Simulation summary

ZrInSn [Cmcm] by DFT-r2SCAN -> unit-cell volume (Z = 4) 272.5 Å³
Mn$_{4}$Pd$_{4}$Ni [I4/mmm] by DFT-PBEsol -> cell volume (Z = 2) 246.8 Å³, volume per atom 13.71 Å³
Zr4Cu3AuAlGa3 [R3m] by DFT-r2SCAN -> unit cell volume (hexagonal axes) 664.9 Å³, number of formula units Z 3
Y$_{3}$RuPb$_{3}$Ge$_{2}$ [P-62m] by optB88-vdW -> unit cell volume (Z = 1) 222.4 Å³
ZrPd$_{2}$Pt$_{5}$ [I4/mmm] by DFT-r2SCAN -> unit-cell volume 251.8 Å³, number of atoms in the cell 16
NaCuZrS$_{3}$ [Cmcm] by DFT-r2SCAN -> volume of the unit cell (Z = 4) 468.2 Å³
Li$_{2}$CaSiO$_{4}$ [I-42m] by rigid-ion Morse (force field) -> cell volume 167.2 Å³, number of atoms in the cell 16, volume per atom 10.45 Å³
Ti3CuZn2 [P4/mmm] by PET-OMat-S (machine-learned potential) -> volume of the conventional unit cell 90.95 Å³, number of formula units Z 1
Ge$_{4}$S$_{5}$Se$_{2}$Te [Cm] by DFT-PBE -> cell volume V 550.7 Å³, number of atoms in the cell 24, volume per atom 22.95 Å³
InB$_{2}$As$_{3}$ [P3m1] by DFT-PBEsol -> unit cell volume 106.2 Å³, number of formula units Z 1
Mn$_{5}$FeCo$_{6}$ [Cmmm] by DFT-r2SCAN -> unit cell volume (Z = 2) 274.6 Å³
cubic SrHfO$_{3}$ [Pm-3m] by DFT-PBEsol -> cell volume V (Z = 1) 68.71 Å³
A15 Nb$_{3}$Au by DFT (LDA) -> unit-cell volume 137.6 Å³, number of formula units Z 2
TaNb3Ru6 [P21/m] by DFT-r2SCAN -> cell volume 308.8 Å³, number of formula units Z 2
TaH [Cccm] by r²SCAN-L -> unit cell volume (8 atoms) 82.19 Å³, volume per atom 10.27 Å³
ZnMn$_{2}$WN$_{4}$ [I-4] by DFT-HSE06 -> cell volume 203.5 Å³, number of atoms in the cell 16
InBP2 [P3m1] by MACE-MPA-0 (machine-learned potential) -> volume of the unit cell (Z = 1) 73.17 Å³
NaScCl$_{4}$ [Pbcn] by DFT-r2SCAN -> conventional cell volume (Z = 4) 610.3 Å³
CaCdGa3 [F222] by PET-MAD-S 1.6 (machine-learned potential) -> unit cell volume (Z = 4) 417.8 Å³
SbSeI [Pnma] by vdW-DF2 -> volume of the conventional unit cell (Z = 4) 450.5 Å³
DyHCl [P4/nmm] by DFT-r2SCAN -> volume of the conventional unit cell (Z = 2) 103.1 Å³
ZnAlSbS [R3m] by r²SCAN+rVV10 -> cell volume V (hexagonal axes, 12 atoms) 292.4 Å³
V4ZnAlN2 [P-6m2] by DFT-PBEsol -> unit cell volume 90.93 Å³, number of formula units Z 1, volume per atom 11.37 Å³
rock-salt TiC [Fm-3m] by DFT-PBE -> unit-cell volume (8 atoms) 81.10 Å³, volume per atom 10.14 Å³
AgGa4AlS8 [P-42m] by DFT-r2SCAN -> volume of the unit cell (14 atoms) 305.3 Å³
NaMnF$_{4}$ [P2$_{1}$/c] by r²SCAN+rVV10 -> unit cell volume (12 atoms) 143.6 Å³
Ca$_{2}$Co$_{2}$CP$_{2}$ [C2/m] by DFT-r2SCAN -> volume of the conventional unit cell 217.3 Å³, number of atoms in the cell 14
La4YTe7 [Cm] by r²SCAN+rVV10 -> conventional cell volume (Z = 2) 849.1 Å³
GeSn$_{3}$O$_{8}$ [C2/m] by PET-OMAD-S (machine-learned potential) -> cell volume V (24 atoms) 274.7 Å³, volume per atom 11.45 Å³
HfZrO$_{4}$ [P2$_{1}$/c] by SevenNet-0 (machine-learned potential) -> volume of the conventional unit cell (12 atoms) 156.3 Å³
Cu4TiS4 [I-42m] by DFT-PBE -> conventional cell volume (Z = 2) 319.1 Å³, volume per atom 17.73 Å³
GaAl$_{2}$P$_{3}$ [P3m1] by DFT-HSE06 -> unit cell volume 244.9 Å³, number of atoms in the cell 12